DFT results

| Formula | Space group | System | Method | Remark | Formation energy per atom [eV/atom] | expt. |
|---|---|---|---|---|---|---|
| La3As2Te | C2/m, No. 12 | - | r2SCAN meta-GGA | - | -1.89 | - |
| Sr8PtAu | C2/m, No. 12 | - | DFT-LDA | doubtful: it includes the strain energy of another functional's geometry | -0.33 | - |
| LuWO4Cl | P-1, No. 2 | - | r2SCAN meta-GGA | - | -2.80 | - |
| SnSeTe (Te fraction 0.625) | Pnma, No. 62 | statistically disordered mixed crystal | r²SCAN+rVV10 | - | -0.34 | - |
| Pt2Cu5 | C2/m, No. 12 | - | r2SCAN meta-GGA | - | -0.13 | - |
| Ag4ZnF6 | P4/mnc | - | r2SCAN meta-GGA | - | -1.50 | - |
| Ti8Pt7Al15 | Imm2, No. 44 | - | r2SCAN meta-GGA | - | -0.88 | - |
| BaCaAuTe3 | Cmcm, No. 63 | - | r²SCAN+rVV10 | - | -1.28 | - |
| Cu4CrSe4 | I-42m | - | r2SCAN meta-GGA | - | -0.29 | - |
| Fe3C-type Pd3Si | - | - | revPBE+D3 | - | -0.67 | formation enthalpy = -252.3 kJ/mol |
| Zr3Ni4As4 | I-42m, No. 121 | - | r2SCAN meta-GGA | - | -0.82 | - |
| In5GaAs6 | P31m, No. 157 | - | DFT-LDA | doubtful: it includes the strain energy of another functional's geometry | -0.21 | - |
| Cd2SeTe | R-3m, No. 166 | - | r2SCAN meta-GGA | - | -0.51 | - |
| ZnAl2B2ON4 | C2/m, No. 12 | - | r2SCAN meta-GGA | - | -1.28 | - |
| Rb2Np3ZrO12 | R-3m, No. 166 | - | r2SCAN meta-GGA | - | -3.00 | - |
| LaMg2MnGaP4 | P21/m, No. 11 | - | r²SCAN+rVV10 | - | -0.83 | - |